Calculated properties

## cobalt(10-10)/1L WSSe (Se side down) contact
r2SCAN+rVV10 results
unrelaxed work of separation W_sep: 0.928 J/m^2
interlayer spacing at the contact: 2.314 Å
contact work function: 4.844 eV
ΔE_vac on adding the sheet: -0.008 eV

## Au2NaCs3P2 (Pm, No. 6)
DFT-HSE06 results
computed E_gap: 1.28 eV

## nickel stannate (NiSnO3) (R3c, No. 161), (11-20) surface, O-terminated, with 2 O beneath
r2SCAN+U results
surface energy per unit area: 1.78 J/m^2

## MnCaF6 (R-3, No. 148)
r2SCAN+U results
Pugh ratio (K/G): 0.88
longitudinal acoustic velocity: 3.53 km s⁻¹
v_t: 2.38 km s⁻¹
average sound speed v_avg: 2.59 km s⁻¹
Debye temperature θ_D: 322 K
minimum phonon thermal conductivity: 0.80 W/m-K

## V4Ti3CoS14 (P3, No. 143), (0001) surface
DFT-r2SCAN results
remark: on the S side of (0001), next to S
DFT-r2SCAN reaction barrier for H2 dissociation starting from the free molecule and clean surface: 1.21 eV
E_TS for H2 dissociation in r2SCAN: 1.21 eV
r2SCAN final-state (FS) energy of H2 split into neighbouring adsorbates: -0.31 eV

## W8BaK7O24 (Pm-3m, No. 221), neutral O monovacancy (V_O), O-rich conditions
DFT-r2SCAN results
E_form: 6.54 eV

## HfTiN (Cmmm)
DFT-r2SCAN results
size of the Ti NMR quadrupolar coupling C_Q: 30.2 MHz
Ti NQR frequency ν_NQR (highest line): 6.25 MHz

## lanthanum pentaphosphide (LaP5) (P21/m, No. 11)
DFT-r2SCAN results
pressure derivative of the band gap: -38.2 meV/GPa
computed bandgap volume deformation potential α_V: 1.27 eV
bulk modulus B: 33.1 GPa

## wurtzite AlSb, aluminum-site samarium
r2SCAN+rVV10 with HSE06 band edges results
remark: 4f levels left out
(0/-) CTL above the VBM: 1.50 eV
(0/-) CTL below the CBM: 0.14 eV

## Ga2Nb5TaN2 (Amm2, No. 38)
PET-OMat-S (machine-learned potential) results
bulk elastic modulus: 189 GPa

## Mg2CdZnSe4 (I-42m), Co on Mg's site, in the growth that favours it most
r2SCAN+rVV10 with HSE06 band edges results
defect formation energy at the valence band maximum (q = +2): 0.20 eV
defect formation energy at the valence band maximum (q = +1): -0.10 eV
defect formation energy at the valence band maximum (q = 0): 0.14 eV
defect formation energy at the valence band maximum (q = -1): 2.83 eV

## Zr2HfMg (P4/mmm, No. 123)
DFT-r2SCAN results
shortest Hf–Zr distance: 3.14 Å
closest Mg–Mg contact distance: 3.14 Å